* CsNa2Bi (R-3m): PET-MAD-S 1.6 (machine-learned potential) volume of the unit cell (hexagonal axes) 472.9 Å³, number of atoms in the cell 12
* Y3ZrRh4 (P4/mmm): PET-OMAD-S (machine-learned potential) volume of the unit cell (8 atoms) 150.5 Å³, volume per atom 18.81 Å³
* CoGeMn$_{2}$ (P4/mmm): HSE06 hybrid DFT (remark: doubtful: it relaxed to a cell whose proportions differ from the given one's by over 8%) volume of the unit cell (4 atoms) 59.65 Å³, volume per atom 14.91 Å³
* C$_{2}$N$_{2}$VZr$_{3}$ (R3m): r2SCAN meta-GGA volume of the unit cell (hexagonal axes, 24 atoms) 279.7 Å³
* TaS2 (R-3m): rev-vdW-DF2 volume of the unit cell (hexagonal axes, Z = 6) 348.4 Å³
* Cd₄Te₂SSe (Cm, monoclinic): r2SCAN meta-GGA volume of the unit cell 496.3 Å³, number of formula units Z 2
* cubic Ag2O (Pn-3m): DFT (PBEsol) volume of the unit cell 104.1 Å³, number of formula units Z 2
* Ba$_{2}$O$_{3}$Pu (Cmc2$_{1}$): r2SCAN meta-GGA volume of the unit cell 554.6 Å³, number of formula units Z 4, volume per atom 23.11 Å³
* Ga$_{2}$In$_{2}$N$_{5}$Sc (R3m): r2SCAN meta-GGA volume of the unit cell (hexagonal axes) 412.0 Å³, number of formula units Z 3, volume per atom 13.73 Å³
* CN$_{2}$Ta$_{3}$ (Amm2): DFT (PBEsol) volume of the unit cell 137.8 Å³, number of atoms in the cell 12
* BrHS (P2$_{1}$): rev-vdW-DF2 volume of the unit cell (6 atoms) 119.0 Å³
* K2SnBr6 (I4/m): HSE06 hybrid DFT volume of the unit cell (18 atoms) 624.0 Å³